{"formula": "InPO3", "sg": "P-421c", "xc": "r2SCAN+rVV10", "oxygen 2p occupation number per atom": 4.9, "DOS-weighted average of E − E_VBM over occupied O 2p states [eV]": -4.98}
{"formula": "ErCrO3 (erbium orthochromite)", "sg": "Pnma", "xc": "r2SCAN+U", "remark": "4f levels left out", "E_above_hull [meV/atom]": 0.0, "ρ_calc [g/cm³]": 8.27, "total magnetic moment μ_tot excluding 4f electrons [μB per formula unit]": 0.00}
{"formula": "In7Pt3", "sg": "Im-3m", "case": "mobile holes (h⁺)", "xc": "r2SCAN + spin-orbit coupling", "remark": "The undoped crystal's own electrons and holes change the coefficient by 10 μV/K or more up to 10²¹ per cm³ at 300 K, up to 10²¹ at 600 K and up to 10²¹ at 900 K, and the second set's often at heavier doping and lower temperature too. Those values, of which some even have their sign reversed, hang on the overlap, and on giving electrons and holes the same relaxation time. HSE06 gives these bands no gap", "thermopower at 600 K for a doping level of 1e+18 cm⁻³ [μV K⁻¹]": -2, "thermopower at 600 K for a doping level of 1e+19 cm⁻³ [μV K⁻¹]": -2, "thermopower at 600 K for a doping level of 1e+20 cm⁻³ [μV K⁻¹]": -2, "thermopower at 600 K for a doping level of 1e+21 cm⁻³ [μV K⁻¹]": -6}
{"formula": "Nb4TiZn", "sg": "P4/mmm", "xc": "r2SCAN", "plasma frequency [eV]": 4.89, "root mean square (RMS) electron velocity on the Fermi surface [×10⁵ m/s]": 3.47, "ρλ [×10⁻¹⁶ Ω m²]": 7.80, "ω_p,min [eV]": 3.56, "ħω_p (max) [eV]": 5.43, "resistivity × MFP along the best axis [×10⁻¹⁶ Ω m²]": 6.25}
{"formula": "Au4MnSe4", "sg": "I-42m", "xc": "HSE06", "heat of formation [eV/atom]": -0.07}
{"formula": "Be2CoAl3O8", "sg": "P21/c", "case": "no spin", "xc": "r2SCAN+U", "G-modulus [GPa]": 161, "E [GPa]": 395}
{"formula": "As4IKO6", "sg": "P6/mmm", "xc": "r2SCAN+rVV10", "potassium 3p occupation number per atom": 6.0, "DOS-weighted average of E − E_VBM over occupied K 3p states [eV]": -12.56, "arsenic 4s occupation number per atom": 1.4, "DOS-weighted average of E − E_VBM over occupied As 4s states [eV]": -7.96, "arsenic 4p occupation number per atom": 1.8, "DOS-weighted average of E − E_VBM over occupied As 4p states [eV]": -4.94}
{"formula": "Pt(111)/Y2SiO5(−111) (X2 oxyorthosilicate type) stack", "xc": "r2SCAN+rVV10 with HSE06 band edges", "n-type Schottky barrier height [eV]": 3.90}
{"formula": "BBrO3Pb2", "sg": "P321", "case": "at 300 K", "xc": "r2SCAN", "50% thermal conductivity accumulation frequency at 100 nm grain size [cm^-1]": 38}
{"formula": "Cd3GeO5", "sg": "P4/nmm", "xc": "r2SCAN", "energy offset between the first and second valence bands [eV]": 0.00}
{"formula": "AsInS3", "sg": "Pnma", "xc": "r2SCAN+rVV10", "mean Bader basin volume V_Bader of In [Å³]": 14.8, "mean Bader basin volume V_Bader of As [Å³]": 20.0, "mean Bader basin volume V_Bader of S [Å³]": 26.9}
{"formula": "GaHf2Mn3", "sg": "R-3m", "xc": "r2SCAN", "calculated band gap including spin-orbit coupling [eV]": 0.00}
{"formula": "F6Na2RbSb", "sg": "R3", "xc": "r2SCAN shifted to the HSE06 gap", "long-wavelength refractive index": 1.53, "high-frequency dielectric constant": 2.33, "n at 589 nm": 1.54, "long-wavelength Δn": 0.042, "birefringence Δn at 589 nm": 0.047, "Abbe's number": 39}
{"formula": "Ni2PtV", "sg": "I4/mmm", "xc": "r2SCAN + spin-orbit coupling", "orbital moment μ_L of V with magnetisation parallel to [1 −1 0] [Bohr magnetons]": -0.006, "orbital moment μ_L of Pt with magnetisation parallel to [1 −1 0] [Bohr magnetons]": -0.013, "m_L(Pt) with spins along the c direction [Bohr magnetons]": 0.001}
{"formula": "GePtTa", "sg": "P21/m", "case": "on the lattice of VPtGe", "xc": "PBEsol", "mean nearest-neighbour (NN) spacing [Å]": 2.487, "mean bond length between the Ta site and its 12 nearest neighbours [Å]": 2.731}
{"formula": "Ni2O8SrV2", "sg": "R-3", "xc": "r2SCAN+U", "bulk modulus B_0 [GPa]": 85}
{"formula": "BCRu6Sc2", "sg": "Fm-3m", "xc": "r2SCAN", "ε_1 at 633 nm": 10, "ε″(633 nm)": 15}
{"formula": "Hf3Ta2Ge3", "sg": "P63/mcm", "case": "neutral Ne interstitial, 32-atom cell", "xc": "r2SCAN", "largest displacement magnitude among host-lattice atoms [Å]": 0.218}
{"formula": "La4BBrCl4", "sg": "C2/m", "xc": "r2SCAN+rVV10", "Br quadrupolar coupling constant C_Q (absolute value) [MHz]": 57.0, "Br NQR frequency ν_NQR (highest line) [MHz]": 28.5}
{"formula": "V3AlC", "sg": "Pnma", "xc": "r2SCAN", "ρλ along the worst axis [×10⁻¹⁶ Ω m²]": 35.8}
{"formula": "Fm-3m RbF(100) on P4/nmm BaHfN2(001), fit 2", "xc": "r2SCAN+rVV10 with HSE06 band edges", "valence band offset of the film with respect to the substrate [eV]": -5.79, "conduction band offset of the film with respect to the substrate [eV]": -0.194}
{"formula": "RbCd4P3", "sg": "R-3m", "xc": "r2SCAN+rVV10", "electron effective mass in the ab plane [mₑ]": 0.069, "m_e*[001] [mₑ]": 0.33}
{"formula": "Al6InN7", "sg": "R3m", "case": "+1% uniaxial strain along [0001]", "xc": "r2SCAN", "volume per atom [A^3/atom]": 11.2}
{"formula": "CuSnZr", "sg": "Pnma", "xc": "r2SCAN", "bare intraband plasma frequency ħω_p [eV]": 3.18, "minimum unscreened ħω_p over polarizations [eV]": 2.66, "lowest volume plasmon energy E_p [eV]": 15.59, "fraction of incident sunlight absorbed by an opaque specimen [%]": 50, "daylight transmittance of a 10 nm film [%]": 27, "energy width ΔE of the hyperbolic window [eV]": 0.00}